Simulation summary

According to DFT-r2SCAN, CuO2Zr4 [Cmcm, No. 63] has an elastic constant C44 of 80.9 GPa, an elastic constant C55 of 94.5 GPa and an elastic constant C66 of 106 GPa.

According to DFT-r2SCAN, AuBr6CsSi2 [Pa-3, No. 205] has a bulk modulus of 8 GPa.

According to DFT-r2SCAN, H3LiMn [Pmmn, No. 59] has a bulk modulus of 67 GPa.

According to DFT-r2SCAN, Pd3V [Pm-3m, No. 221] (-0.5% equibiaxial strain in (001)) has a net magnetic moment μ of 0.35 μB/atom.

According to r2SCAN with spin–orbit coupling, holes in PtGeO4 [C2/m] has a 600 K Seebeck coefficient when doped to 1e+18 carriers per cubic centimeter of 809 μV K⁻¹, a 600 K Seebeck coefficient when doped to 1e+19 carriers per cubic centimeter of 610 μV K⁻¹, a 600 K Seebeck coefficient when doped to 1e+20 carriers per cubic centimeter of 413 μV K⁻¹ and a 600 K Seebeck coefficient when doped to 1e+21 carriers per cubic centimeter of 220 μV K⁻¹.

At the DFT-r2SCAN level, the (20-1) surface of CaPtSi [P21/c] shows a surface formation energy of 0.99 J/m^2.

At the r2SCAN+rVV10 level, Cl4K2Mg [I4/mmm, No. 139] shows a magnitude of e²qQ/h at the Mg site of 1.64 MHz and a highest zero-field quadrupole resonance frequency of the Mg nuclei of 0.492 MHz.

At the DFT-r2SCAN level, SrCuOSe [P63mc] (remark: metallic, and in good metals electrons carry most of the heat) shows a Pugh's ratio B/G of 2.64, a longitudinal elastic wave velocity (vl) of 4.28 km/s, a sound velocity vT (shear mode) of 2.15 km/s, a mean sound speed of 2.41 km/s, a ΘD of 265 K and an amorphous limit of the lattice thermal conductivity of 0.65 W/(m·K).

At the DFT-r2SCAN level, La2GaSn [Amm2] shows a colour parameter L* of 75, a CIELAB a* of -1, a b* coordinate in CIELAB colour space of -1 and a colour coordinate C* (CIELAB) of 1.

At the MS2 level, Ge [Im-3m, No. 229] shows a theoretical VBM–CBM gap of 0.00 eV.

According to r2SCAN+SOC, the (10-10) face of GePt2Sr [P63/mmc, No. 194] (11.3 Å slab) has a work function of 3.81 eV.

According to r2SCAN with spin–orbit coupling, YCo4P2 [P42/mnm] has a Co orbital moment for magnetization along the c axis of 0.063 μ_B and an orbital moment of Co for a-axis magnetisation of 0.058 μ_B.